Compound  Method  Computed band gap by G0W0, before the exciton [eV]
cubic K2NaYF6  G0W0@r2SCAN, before the exciton  11.00